Simulation summary

Q: What does HSEsol give for a CsAuClF2(100) slab (space group C2/m, monoclinic) (film thickness 9.4 Å)?
A: The calculated minimum vertical band gap is 2.394 eV.

Task: estimate the r2SCAN result for Ta5V (space group Cmmm, orthorhombic).
Answer: Fermi-level DOS including spin-orbit effects 1.08 per eV per atom and atomization energy per atom with SOC 7.02 eV/atom

Q: What does r2SCAN give for CuAlGeS4 (space group I-4) (at 300 K)?
A: The phononic part of the thermal conductivity for heat flow along the crystallographic a axis is 9.1 W m⁻¹ K⁻¹, the phonon thermal conductivity along b is 9.1 W m⁻¹ K⁻¹ and the κ_lat (c axis) is 9.5 W m⁻¹ K⁻¹.

Q: What does r2SCAN give for a dilute Si impurity in V3Te4 (space group C2/m, monoclinic) (remark: it replaces V; with a chemical potential of -0.92 eV for the replaced atom)?
A: The enthalpy of solution from the pure element is 0.94 eV.

Q: What does r2SCAN give for a neutral vanadium-on-nickel antisite (10-fold site) in VNi5In (space group P4/mmm, tetragonal) (supercell of 28 atoms)?
A: The average outward displacement of the defect's nearest neighbors is 0.045 Å and the max. displacement of host atoms is 0.184 Å.

Q: What does r²SCAN+rVV10 give for a PtSi (101)/LaZn5 (10-10) junction?
A: The work of separation per unit area is 2.93 J/m², the closest atomic contact across the interface is 2.37 Å and the contact potential is 1.12 eV.

Q: What does r2SCAN give for the neutral antimony vacancy in Mo2SbS2 (space group P2_1/m, monoclinic) (Sb-rich)?
A: The defect formation energy without geometry optimisation is 2.15 eV and the Δμ_tot is 0.0 μB.

Q: What does r2SCAN give for Ba4Rh3NbO12 (space group R-3m)?
A: The modulus of elasticity in shear is 61.1 GPa, the tensile modulus is 160 GPa, the transverse contraction ratio is 0.31, the calculated density is 6.95 g/cc, the bulk modulus is 138 GPa and the A^U is 0.40.

Q: What does r2SCAN give for BaMg2O3 (space group Immm, orthorhombic) (at p = 4 GPa)?
A: The lowest optical phonon frequency at Γ (imaginary shown as negative) is 122.7 cm⁻¹, the average lattice thermal conductivity at 300 K is 12.70 W m⁻¹ K⁻¹ and the κl,avg (300 K, no isotope scattering) is 12.99 W m⁻¹ K⁻¹.

Task: estimate the r²SCAN+rVV10 with HSE06 band edges result for Ta2O5 (100) with a PtGe (011) overlayer (remark: this method failed a lab check: a barrier's change between two metals on one substrate).
Answer: n-type SBH 0.538 eV and p-type SBH 4.15 eV

Q: What does r²SCAN+rVV10 with HSE06 band edges give for the magnesium vacancy in AgMg2InTe4 (space group I-42m, tetragonal) (remark: further charges may be stable)?
A: The unpaired electron number in the q = -1 state is 1 and the unpaired electron number in the q = -2 state is 0.00.

Q: What does r2SCAN give for Pd2PtSn (space group P4/mmm)?
A: The Fermi-level DOS including spin-orbit effects is 0.23 per eV per atom.

Task: estimate the r2SCAN result for TbCoGa5 (space group P4/mmm, tetragonal).
Answer: Co-site Vzz -0.61 ×10²¹ V/m², quadrupole asymmetry parameter for cobalt 0.00, modulus of the cobalt nuclear quadrupole coupling e²Qq/h 6.17 MHz and highest-frequency Co NQR line 1.32 MHz

Q: What does HSE06 give for the Zn 2p3/2 core level of Zn2TeSe (space group P-4m2)?
A: The EB referred to the valence-band maximum (VBM) is 1018.62 eV.

Q: What does r2SCAN give for VAl2 (space group I4_1/amd, tetragonal)?
A: The calculated density is 4.04 g/cc, the crystal binding energy relative to isolated atoms is 4.20 eV/atom and the density of states at the Fermi energy is 0.45 per eV per atom.

Task: estimate the LDA result for a UAsS(100) slab (space group P4/nmm, tetragonal) (film thickness 5.7 Å) (remark: doubtful: it includes the strain energy of another functional's geometry).
Answer: surface energy σ 1.5 J/m²

Task: estimate the r²SCAN+rVV10 result for La5CoBi2 (space group Pbam) (remark: metallic, and in good metals electrons carry most of the heat).
Answer: ratio of bulk to shear moduli (K/G) 1.80, longitudinal elastic wave velocity (vl) 3.28 km s⁻¹, transverse acoustic velocity 1.85 km s⁻¹, vm 2.06 km s⁻¹, Debye temperature θD 194 K and minimum lattice thermal conductivity κ_min 0.39 W m⁻¹ K⁻¹

Q: What does r²SCAN+rVV10 give for antimony pentachloride (space group P6_3/mmc, hexagonal)?
A: The m*_DOS (electrons) is 0.46 m₀, the CB effective density of states at 300 K is 7.7e+18 cm^-3, the energy of the next conduction band above the lowest one is 0.09 eV, the hole mass is 6.2 m₀, the hole density-of-states effective mass is 9.3 m₀ and the VB effective density of states at 300 K is 7.1e+20 cm^-3.

Task: estimate the r2SCAN result for CaPtZn4 (space group F-43m, cubic).
Answer: atomization energy per atom with SOC 2.64 eV/atom

Task: estimate the PBEsol+DMFT result for zinc substituting for nickel (site 3 of 3) in ScNi7 (space group P-6m2, hexagonal) (1 out of 21).
Answer: highest long-lived on-site d-electron moment in the paramagnetic (PM) phase 0.238 μB and largest instantaneous d-shell magnetic moment 1.048 μB

Q: What does MS0 give for Ta2NbW2Mo4 (space group C2/m, monoclinic)?
A: The calculated VBM–CBM gap is 0.0 eV.

Q: What does r²SCAN+rVV10 give for C12H10Br2O3 (space group P-1, triclinic)?
A: The distance between the nearest carbon and hydrogen atoms is 1.08 Å, the distance between the nearest carbon and oxygen atoms is 1.21 Å, the shortest C–C distance is 1.34 Å and the distance between the nearest carbon and bromine atoms is 1.88 Å.

Task: estimate the r2SCAN result for V5ZnGa4 (space group P4/mmm).
Answer: largest local moment 1.77 μB, saturation magnetization 0.00 T, magnitude of the spin polarisation P at the Fermi energy 0.00 % and E(lowest non-FM order) − E(FM) -112 meV per magnetic atom

Task: estimate the PBEsol result for La2ScInO6 (space group P21/c) (at 9 GPa).
Answer: calculated VBM–CBM gap 4.0 eV

Q: What does r2SCAN give for Ce4ON3 (space group Cmmm, orthorhombic)?
A: The ΔEf is -2.1 eV/atom.

Q: What does r2SCAN give for Ti3NbC4 (space group Pm-3m, cubic)?
A: The net magnetization is 0.0 μB/atom.

Q: What does HSE06 give for lead(IV) sulfide (space group Pnnm, orthorhombic)?
A: The calculated VBM–CBM gap is 1.0 eV.

Q: What does r2SCAN give for tantalum substituting for titanium in Ti2Si3C5 (space group I-4m2, tetragonal) (1 out of 10)?
A: The a is 3.165 Å, the lattice parameter c is 22.88 Å, the average nearest-neighbor distance at the 4-coordinate dopant site is 2.032 Å and the relative change in volume per atom is 0.399 %.

Task: estimate the r²SCAN+rVV10 with HSE06 band edges result for NiSi2 (110)/single-layer HfS2 (remark: this method failed a lab check: a barrier's change between two contacts, against spectra).
Answer: n-type SBH 0.339 eV and p-type SBH 1.714 eV

Task: estimate the r2SCAN result for a random alloy of Mo1.5Cr0.5B (space group I4/mcm) (remark: The cell didn't keep the structure that is given, since the atoms of one kind of site moved 0.13 Å together, so its values are those of a distorted form).
Answer: ΔEf -0.3 eV/atom

Task: estimate the r²SCAN+U result for Y2MnF8 (space group C2/m, monoclinic).
Answer: vib. free energy (50 K) 49 meV atom⁻¹, vib. free energy (100 K) 48 meV atom⁻¹, vib. free energy (200 K) 37 meV atom⁻¹, vib. free energy (298 K) 17 meV atom⁻¹, vib. free energy (600 K) -84 meV atom⁻¹ and vib. free energy (1000 K) -276 meV atom⁻¹

Q: What does BEEF-vdW give for an ordered NaIn0.5Ga0.5Se2(100) slab (space group I-4, tetragonal) (film thickness 10.1 Å)?
A: The calculated minimum vertical band gap is 1.590 eV.